Simulation summary

We ran HSE06 + SOC on mobile electrons in Bi₂SeS₂ (space group Immm, No. 71) and found that its maximum PF/τ at room temperature is 8.0 ×10¹⁰ W/(m K² s), its maximum PF/τ at 600 K is 23 ×10¹⁰ W/(m K² s) and its maximum PF/τ at 900 K is 42 ×10¹⁰ W/(m K² s).

We ran r²SCAN + SOC on mobile electrons in Ba₂Sr₃CaMg₂Si₄O₁₆ (space group Pm, No. 6) and found that its peak τ-scaled power factor σS²/τ at room temperature under the constraint abs(S) ≥ 100 μV K⁻¹ is 2.7 ×10¹⁰ W/(m K² s), its peak τ-scaled power factor σS²/τ at 600 K under the constraint abs(S) ≥ 100 μV K⁻¹ is 7.7 ×10¹⁰ W/(m K² s) and its peak τ-scaled power factor σS²/τ at 900 K under the constraint abs(S) ≥ 100 μV K⁻¹ is 15 ×10¹⁰ W/(m K² s).

When holes in Bi₂Te₂Se (space group P2₁/m, No. 11) is calculated with HSE06 + SOC, the maximum PF/τ at room temperature is 17 ×10¹⁰ W/(m K² s), the maximum PF/τ at 600 K is 26 ×10¹⁰ W/(m K² s) and the maximum PF/τ at 900 K is 28 ×10¹⁰ W/(m K² s).

We ran r²SCAN + SOC on mobile electrons in Cu₂InAlS₄ (space group I4̄2m, No. 121) (remark: The undoped crystal's own electrons and holes change the coefficient by 10 μV/K or more up to 10¹⁸ per cm³ at 900 K, and the second set's often at heavier doping and lower temperature too. Those values hang on the gap, and on giving electrons and holes the same relaxation time. r2SCAN usually makes a gap too narrow. HSE06 gives these bands a gap of 1.75 eV) and found that its maximum PF/τ at room temperature is 1.8 ×10¹⁰ W/(m K² s), its maximum PF/τ at 600 K is 6.4 ×10¹⁰ W/(m K² s) and its maximum PF/τ at 900 K is 16 ×10¹⁰ W/(m K² s).

When mobile electrons in CuHg₂AlSe₄ (space group I4̄, No. 82) is calculated with r²SCAN + SOC (remark: The undoped crystal's own electrons and holes change the coefficient by 10 μV/K or more up to 10¹⁸ per cm³ at 600 K and up to 10¹⁹ at 900 K, and the second set's often at heavier doping and lower temperature too. Those values hang on the gap, and on giving electrons and holes the same relaxation time. r2SCAN usually makes a gap too narrow. HSE06 gives these bands a gap of 0.82 eV), the maximum PF/τ at room temperature is 0.66 ×10¹⁰ W/(m K² s), the maximum PF/τ at 600 K is 2.2 ×10¹⁰ W/(m K² s) and the maximum PF/τ at 900 K is 4.5 ×10¹⁰ W/(m K² s).

We ran r²SCAN + SOC on mobile electrons in KAsO₂ (potassium arsenite) (space group Pbcm, No. 57) and found that its maximum PF/τ at room temperature is 20 ×10¹⁰ W/(m K² s), its maximum PF/τ at 600 K is 38 ×10¹⁰ W/(m K² s) and its maximum PF/τ at 900 K is 47 ×10¹⁰ W/(m K² s).

We ran r²SCAN + SOC on mobile electrons in Ba₂BN₂F (space group Pnma, No. 62) and found that its maximum PF/τ at room temperature is 13 ×10¹⁰ W/(m K² s), its maximum PF/τ at 600 K is 33 ×10¹⁰ W/(m K² s) and its maximum PF/τ at 900 K is 47 ×10¹⁰ W/(m K² s).

We ran r²SCAN + SOC on holes in Cu₂BeSiS₄ (space group I4̄2m, No. 121) and found that its peak τ-scaled power factor σS²/τ at room temperature under the constraint abs(S) ≥ 100 μV K⁻¹ is 9.7 ×10¹⁰ W/(m K² s).

When mobile electrons in red lead (Pb₃O₄) is calculated with HSE06 + SOC, the maximum PF/τ at room temperature is 2.4 ×10¹⁰ W/(m K² s), the maximum PF/τ at 600 K is 6.5 ×10¹⁰ W/(m K² s) and the maximum PF/τ at 900 K is 12 ×10¹⁰ W/(m K² s).

When holes in Cs₂SiAs₂ (space group Ibam, No. 72) is calculated with r²SCAN + SOC, the maximum PF/τ at room temperature is 4.4 ×10¹⁰ W/(m K² s), the maximum PF/τ at 600 K is 13 ×10¹⁰ W/(m K² s) and the maximum PF/τ at 900 K is 18 ×10¹⁰ W/(m K² s).

We ran r²SCAN + SOC on holes in Sr₂PdO₃ (space group Immm, No. 71) (remark: The undoped crystal's own electrons and holes change the coefficient by 10 μV/K or more up to 10¹⁹ per cm³ at 600 K and up to 10²⁰ at 900 K, and the second set's often at heavier doping and lower temperature too. Those values, of which some even have their sign reversed, hang on the gap, and on giving electrons and holes the same relaxation time. r2SCAN usually makes a gap too narrow. HSE06 gives these bands a gap of 2.03 eV) and found that its maximum PF/τ at room temperature is 30 ×10¹⁰ W/(m K² s), its maximum PF/τ at 600 K is 53 ×10¹⁰ W/(m K² s) and its maximum PF/τ at 900 K is 67 ×10¹⁰ W/(m K² s).